Calculated properties

## Zr-Y-Hf-O-N glass (cation ratio Zr:Y:Hf = 70:21:9, N/(N+O) = 0.08)
r²SCAN+rVV10 results
remark: a learned potential made the glass
specific mass: 5.84 g/cm^3

## amorphous Se58As19Si18Sb5
r²SCAN+rVV10 results
remark: a learned potential made the glass
gravimetric density: 3.906 g/cm^3
Young's modulus (Y): 13.754 GPa
average coordination number: 2.607
bond length averaged over all bonds: 2.382 Å
formation energy: -0.240 eV atom⁻¹

## Cs2(NO2)(NO3) [Ima2, #46]
r²SCAN+rVV10 results
volumetric mass density: 3.75 g/cm^3
energy relative to the most stable decomposition products: 15 meV/atom
cohesive energy per atom: 3.89 eV atom⁻¹

## Mn3InC [Pm-3m]
DFT-r2SCAN results
volumetric mass density: 7.10 g/cm^3
energy relative to the most stable decomposition products: -43 meV/atom
cohesive energy per atom: 4.05 eV atom⁻¹
density of states at the Fermi energy: 0.47 per eV per atom

## lanthanum copper germanide LaCuGe3 [I4mm, #107]
DFT-r2SCAN results
volumetric mass density: 7.09 g/cm^3
energy relative to the most stable decomposition products: 102 meV/atom
cohesive energy per atom: 4.33 eV atom⁻¹
density of states at the Fermi energy: 0.31 per eV per atom

## ZnMnAlS4 [Imma]
DFT-r2SCAN results
volumetric mass density: 3.60 g/cm^3

## zirconium tin oxide ZrSnO4 [Cmmm, #65], 1/1 SL
DFT-HSE06 results
volumetric mass density: 6.089 g/cm^3
average nearest-neighbor distance: 2.072 Å
unit-cell parameter a: 6.787 Å
b-axis lattice constant: 6.854 Å
lattice constant c: 3.212 Å
average distance between Sn and its 6 nearest neighbours: 2.073 Å

## bismuth gallium hafnium oxide BiGaHfO5 [C2/c, #15]
DFT-r2SCAN results
volumetric mass density: 8.21 g/cm^3

## amorphous Nb2O5-SiO2-La2O3 (38.7 mol% SiO2 and 10.5 mol% La2O3, balance Nb2O5)
r²SCAN+rVV10 results
remark: a learned potential made the glass
specific mass: 4.11 g/cm^3

## La-Y-Cu compound LaY5Cu4 [P4/m, #83]
DFT-r2SCAN results
volumetric mass density: 5.78 g/cm^3
energy relative to the most stable decomposition products: 72 meV/atom
cohesive energy per atom: 4.13 eV atom⁻¹
density of states at the Fermi energy: 1.07 per eV per atom

## silver titanium sulfide Ag3Ti3S8 [R-3m, #166]
DFT-r2SCAN results
remark: elastically unstable
volumetric mass density: 4.27 g/cm^3

## TaW3Co8 [P-4m2]
DFT-r2SCAN results
volumetric mass density: 13.37 g/cm^3
average nearest-neighbor distance: 2.487 Å
unit-cell parameter a: 4.726 Å
lattice constant c: 6.695 Å
average nearest-neighbor distance at the 16-coordinate Ta site: 2.814 Å